Task: estimate the r²SCAN shifted to the HSE06 gap result for CsC2O2 (C2/m).
Answer: refractive index in the long-wavelength limit 1.71, ε_inf 2.94, refractive index at a wavelength of 589 nm 1.76, optical birefringence (λ → ∞) 0.345, refractive-index anisotropy at 589 nm 0.398 and Abbe no. 20

Q: What does r²SCAN+rVV10 shifted to the HSE06 gap give for CH6LiN5O5 (P21/c)?
A: The refractive index in the long-wavelength limit is 1.63, the ε_inf is 2.65, the refractive index at a wavelength of 589 nm is 1.66, the optical birefringence (λ → ∞) is 0.259, the refractive-index anisotropy at 589 nm is 0.277 and the Abbe no. is 29.

Task: estimate the r²SCAN+rVV10 shifted to the HSE06 gap result for Ca2PbCl6 (calcium lead chloride) (P-31m).
Answer: refractive index in the long-wavelength limit 1.80, ε_inf 3.25, refractive index at a wavelength of 589 nm 1.84, optical birefringence (λ → ∞) 0.028, refractive-index anisotropy at 589 nm 0.030 and Abbe no. 29

Q: What does r²SCAN+rVV10 shifted to the HSE06 gap give for K3Er3ZrSe8 (potassium erbium zirconium selenide) (R-3m)?
A: The refractive index in the long-wavelength limit is 2.37, the ε_inf is 5.63, the refractive index at a wavelength of 589 nm is 2.62, the optical birefringence (λ → ∞) is 0.202, the refractive-index anisotropy at 589 nm is 0.349 and the photon energy at which the direct absorption coefficient reaches 1 μm⁻¹ is 2.32 eV.

Task: estimate the r²SCAN+rVV10 shifted to the HSE06 gap result for RbLaMgSe3 (rubidium lanthanum magnesium selenide) (Cmcm).
Answer: refractive index in the long-wavelength limit 2.18, ε_inf 4.75, refractive index at a wavelength of 589 nm 2.30, optical birefringence (λ → ∞) 0.115, refractive-index anisotropy at 589 nm 0.142 and Abbe no. 13

Task: estimate the r²SCAN+rVV10 shifted to the HSE06 gap result for Nd2(C2O4)3·6H2O (P-1).
Answer: refractive index in the long-wavelength limit 1.61, ε_inf 2.59, refractive index at a wavelength of 589 nm 1.63, optical birefringence (λ → ∞) 0.048, refractive-index anisotropy at 589 nm 0.049 and Abbe no. 53

Task: estimate the r²SCAN+rVV10 shifted to the HSE06 gap result for Sr6SbAs2P (P21/c).
Answer: refractive index in the long-wavelength limit 2.68, ε_inf 7.21, refractive index at a wavelength of 589 nm 3.61, optical birefringence (λ → ∞) 0.071, refractive-index anisotropy at 589 nm 0.445 and photon energy at which the direct absorption coefficient reaches 1 μm⁻¹ 1.61 eV

Task: estimate the r²SCAN+rVV10 shifted to the HSE06 gap result for Fr2Rh3S4 (Fmmm).
Answer: refractive index in the long-wavelength limit 2.66, ε_inf 7.09, refractive index at a wavelength of 589 nm 3.20, optical birefringence (λ → ∞) 0.396, refractive-index anisotropy at 589 nm 0.899 and photon energy at which the direct absorption coefficient reaches 1 μm⁻¹ 2.06 eV

Q: What does r²SCAN+rVV10 shifted to the HSE06 gap give for SrAg2SnSe2S2 (C2)?
A: The refractive index in the long-wavelength limit is 2.61, the ε_inf is 6.82, the refractive index at a wavelength of 589 nm is 2.92, the optical birefringence (λ → ∞) is 0.245, the refractive-index anisotropy at 589 nm is 0.394 and the photon energy at which the direct absorption coefficient reaches 1 μm⁻¹ is 2.08 eV.

Q: What does r²SCAN+rVV10 shifted to the HSE06 gap give for C7H6CdN4S2 (P2_1/c)?
A: The refractive index in the long-wavelength limit is 1.84, the ε_inf is 3.38, the refractive index at a wavelength of 589 nm is 1.89, the optical birefringence (λ → ∞) is 0.195, the refractive-index anisotropy at 589 nm is 0.213 and the Abbe no. is 22.

Task: estimate the r²SCAN shifted to the HSE06 gap result for SrBe2H6 (C2/m).
Answer: refractive index in the long-wavelength limit 1.85, ε_inf 3.44, refractive index at a wavelength of 589 nm 1.90, optical birefringence (λ → ∞) 0.076, refractive-index anisotropy at 589 nm 0.084 and Abbe no. 28

Q: What does r²SCAN+rVV10 shifted to the HSE06 gap give for NbMoS4 (niobium molybdenum sulfide) (Pm)?
A: The refractive index in the long-wavelength limit is 5.16, the ε_inf is 26.6, the refractive index at a wavelength of 589 nm is 3.13, the optical birefringence (λ → ∞) is 1.930, the refractive-index anisotropy at 589 nm is 0.924 and the photon energy at which the direct absorption coefficient reaches 1 μm⁻¹ is 0.74 eV.

Q: What does r²SCAN+U shifted to the HSE06 gap give for Mn2CrO5 (manganese chromium oxide) (P2/c)?
A: The refractive index in the long-wavelength limit is 2.68, the ε_inf is 7.16, the refractive index at a wavelength of 589 nm is 3.32, the optical birefringence (λ → ∞) is 0.160, the refractive-index anisotropy at 589 nm is 0.426 and the photon energy at which the direct absorption coefficient reaches 1 μm⁻¹ is 1.87 eV.

Task: estimate the r²SCAN+rVV10 shifted to the HSE06 gap result for BaPdH2Cl8 (P-1).
Answer: refractive index in the long-wavelength limit 2.09, ε_inf 4.38, refractive index at a wavelength of 589 nm 2.26, optical birefringence (λ → ∞) 0.103, refractive-index anisotropy at 589 nm 0.135 and photon energy at which the direct absorption coefficient reaches 1 μm⁻¹ 2.60 eV

Task: estimate the r²SCAN+rVV10 shifted to the HSE06 gap result for K3Er2ScSe6 (potassium erbium scandium selenide) (C2/m).
Answer: refractive index in the long-wavelength limit 2.31, ε_inf 5.35, refractive index at a wavelength of 589 nm 2.47, optical birefringence (λ → ∞) 0.138, refractive-index anisotropy at 589 nm 0.197 and Abbe no. 10

Q: What does r²SCAN+rVV10 shifted to the HSE06 gap give for C8H8Cu3Na2O16 (P-1)?
A: The refractive index in the long-wavelength limit is 1.60, the ε_inf is 2.57, the refractive index at a wavelength of 589 nm is 1.63, the optical birefringence (λ → ∞) is 0.054, the refractive-index anisotropy at 589 nm is 0.057 and the Abbe no. is 28.

Q: What does r²SCAN shifted to the HSE06 gap give for FrRb(O2)2 (C2/m)?
A: The refractive index in the long-wavelength limit is 1.71, the ε_inf is 2.92, the refractive index at a wavelength of 589 nm is 2.00, the optical birefringence (λ → ∞) is 0.331, the refractive-index anisotropy at 589 nm is 0.617 and the photon energy at which the direct absorption coefficient reaches 1 μm⁻¹ is 2.36 eV.

Task: estimate the r²SCAN shifted to the HSE06 gap result for LaCu7O12 (lanthanum copper oxide) (Im-3).
Answer: refractive index in the long-wavelength limit 3.78, ε_inf 14.3, refractive index at a wavelength of 589 nm 6.44, photon energy at which the direct absorption coefficient reaches 1 μm⁻¹ 1.94 eV, calculated absorption edge offset above E_g 0.17 eV and photon energy at which the direct absorption coefficient reaches 10 μm⁻¹ 1.95 eV

Q: What does r²SCAN shifted to the HSE06 gap give for CaY2O4 (Pnma)?
A: The refractive index in the long-wavelength limit is 1.92, the ε_inf is 3.68, the refractive index at a wavelength of 589 nm is 1.95, the optical birefringence (λ → ∞) is 0.032, the refractive-index anisotropy at 589 nm is 0.034 and the Abbe no. is 44.

Q: What does r²SCAN shifted to the HSE06 gap give for Pb2PtO4 (lead platinum oxide) (Pbam)?
A: The refractive index in the long-wavelength limit is 2.50, the ε_inf is 6.24, the refractive index at a wavelength of 589 nm is 2.75, the optical birefringence (λ → ∞) is 0.141, the refractive-index anisotropy at 589 nm is 0.143 and the photon energy at which the direct absorption coefficient reaches 1 μm⁻¹ is 2.13 eV.

Q: What does r²SCAN+rVV10 shifted to the HSE06 gap give for Au4ICl3 (Cmm2)?
A: The refractive index in the long-wavelength limit is 2.38, the ε_inf is 5.65, the refractive index at a wavelength of 589 nm is 2.52, the optical birefringence (λ → ∞) is 0.117, the refractive-index anisotropy at 589 nm is 0.183 and the photon energy at which the direct absorption coefficient reaches 1 μm⁻¹ is 3.09 eV.

Q: What does r²SCAN+rVV10 shifted to the HSE06 gap give for C6H18B3Cl6N3Si3 (R3c)?
A: The refractive index in the long-wavelength limit is 1.64, the ε_inf is 2.70, the refractive index at a wavelength of 589 nm is 1.66, the optical birefringence (λ → ∞) is 0.076, the refractive-index anisotropy at 589 nm is 0.081 and the Abbe no. is 50.

Task: estimate the r²SCAN+rVV10 shifted to the HSE06 gap result for C12H12Cl4Cu2N6 (C2/c).
Answer: refractive index in the long-wavelength limit 1.85, ε_inf 3.41, refractive index at a wavelength of 589 nm 1.91, optical birefringence (λ → ∞) 0.318, refractive-index anisotropy at 589 nm 0.371 and Abbe no. 15

Q: What does r²SCAN shifted to the HSE06 gap give for NaLiSnF6 (sodium lithium tin fluoride) (P-31c)?
A: The refractive index in the long-wavelength limit is 1.40, the ε_inf is 1.96, the refractive index at a wavelength of 589 nm is 1.41, the optical birefringence (λ → ∞) is 0.018, the refractive-index anisotropy at 589 nm is 0.018 and the Abbe no. is 91.

Task: estimate the r²SCAN+rVV10 shifted to the HSE06 gap result for Na3LiU2Te6 (sodium lithium uranium telluride) (C2/m).
Answer: refractive index in the long-wavelength limit 2.87, ε_inf 8.25, optical birefringence (λ → ∞) 0.826, refractive-index anisotropy at 589 nm 2.571, photon energy at which the direct absorption coefficient reaches 1 μm⁻¹ 1.57 eV and calculated absorption edge offset above E_g 0.00 eV

Q: What does r²SCAN+rVV10 shifted to the HSE06 gap give for C26H31N3O6 (P1)?
A: The refractive index in the long-wavelength limit is 1.69, the ε_inf is 2.84, the refractive index at a wavelength of 589 nm is 1.72, the optical birefringence (λ → ∞) is 0.117, the refractive-index anisotropy at 589 nm is 0.136 and the Abbe no. is 25.

Task: estimate the r²SCAN shifted to the HSE06 gap result for InHfF6 (Fm-3m).
Answer: refractive index in the long-wavelength limit 1.76, ε_inf 3.11, refractive index at a wavelength of 589 nm 0.61, photon energy at which the direct absorption coefficient reaches 1 μm⁻¹ 1.66 eV, calculated absorption edge offset above E_g 0.09 eV and photon energy at which the direct absorption coefficient reaches 10 μm⁻¹ 1.66 eV

Q: What does r²SCAN+rVV10 shifted to the HSE06 gap give for LiCl2 (lithium chloride) (P-1)?
A: The refractive index in the long-wavelength limit is 1.81, the ε_inf is 3.26, the refractive index at a wavelength of 589 nm is 1.86, the optical birefringence (λ → ∞) is 0.563, the refractive-index anisotropy at 589 nm is 0.655 and the photon energy at which the direct absorption coefficient reaches 1 μm⁻¹ is 4.39 eV.

Q: What does r²SCAN+U shifted to the HSE06 gap give for NiP2TeO8 (P2_1/m)?
A: The refractive index in the long-wavelength limit is 1.85, the ε_inf is 3.44, the refractive index at a wavelength of 589 nm is 1.89, the optical birefringence (λ → ∞) is 0.112, the refractive-index anisotropy at 589 nm is 0.124 and the Abbe no. is 37.

Task: estimate the r²SCAN+rVV10 shifted to the HSE06 gap result for TlSrVS4 (P21/m).
Answer: refractive index in the long-wavelength limit 2.53, ε_inf 6.42, refractive index at a wavelength of 589 nm 2.82, optical birefringence (λ → ∞) 0.052, refractive-index anisotropy at 589 nm 0.125 and photon energy at which the direct absorption coefficient reaches 1 μm⁻¹ 2.62 eV

Q: What does r²SCAN shifted to the HSE06 gap give for barium pyroborate (P2_1/c)?
A: The refractive index in the long-wavelength limit is 1.68, the ε_inf is 2.83, the refractive index at a wavelength of 589 nm is 1.70, the optical birefringence (λ → ∞) is 0.040, the refractive-index anisotropy at 589 nm is 0.042 and the Abbe no. is 57.

Q: What does r²SCAN+rVV10 shifted to the HSE06 gap give for C8H18N4O6 (P2_1/c)?
A: The refractive index in the long-wavelength limit is 1.59, the ε_inf is 2.54, the refractive index at a wavelength of 589 nm is 1.61, the optical birefringence (λ → ∞) is 0.161, the refractive-index anisotropy at 589 nm is 0.170 and the Abbe no. is 53.